Simulation summary

We ran r2SCAN + SOC on Ta₂FePd₉ intermetallic (space group P4/mmm) and found that its Ta orbital magnetic moment (spin quantization axis along b) is -0.013 μ_B, its Fe orbital magnetic moment (spin quantization axis along b) is 0.064 μ_B and its orbital moment per Ta atom (M ∥ c) is -0.003 μ_B.
We ran r2SCAN + SOC on Ti₂CoIr₉ intermetallic (space group P4/mmm) and found that its orbital moment per Ti atom (M ∥ c) is -0.011 μ_B and its Ti orbital moment for magnetization along the a axis is -0.003 μ_B.
When Fe₅Pt₆Al intermetallic (space group Cmmm) is calculated with r2SCAN + SOC, the orbital moment per Al atom (M ∥ c) is 0.000 μ_B.
When Zr₃Co intermetallic (space group Cmcm) is calculated with r2SCAN + SOC, the orbital moment per Co atom (M ∥ c) is 0.040 μ_B.
When Ag2Mn2InS6 (space group C2/m) is calculated with r2SCAN + SOC, the Ag orbital magnetic moment (spin quantization axis along b) is 0.013 μ_B.
We ran r2SCAN + SOC on Hf6MnGa2 (space group P-62m) and found that its m_orb(Mn) for M ∥ [210] is -0.047 μ_B.
When chromium carbodiimide (Cr₂(CN₂)₃) (space group R-3c) is calculated with r2SCAN + SOC, the orbital moment per Cr atom (M ∥ c) is -0.023 μ_B and the Cr orbital moment for magnetization along the a axis is -0.024 μ_B.
When CrRh₂ intermetallic (space group P6₃/mmc) is calculated with r2SCAN + SOC, the orbital moment per Rh atom (M ∥ c) is 0.006 μ_B.
When Heusler Co₂NbAl (space group Fm-3m) is calculated with r2SCAN + SOC, the Co orbital moment for magnetization along the a axis is 0.031 μ_B and the Nb orbital moment for magnetization along the a axis is -0.004 μ_B.
We ran r2SCAN + SOC on NaFeAuI5 (space group C2/c) and found that its Fe orbital magnetic moment (spin quantization axis along b) is 0.118 μ_B.
We ran r2SCAN + SOC on CaFe₂PN (space group Cmcm) and found that its Fe orbital magnetic moment (spin quantization axis along b) is 0.050 μ_B and its Fe orbital moment for magnetization along the a axis is 0.025 μ_B.
We ran r2SCAN + SOC on Sc₄Co₃Ni intermetallic (space group P4/mmm) and found that its orbital moment per Ni atom (M ∥ c) is 0.028 μ_B and its Ni orbital moment for magnetization along the a axis is 0.030 μ_B.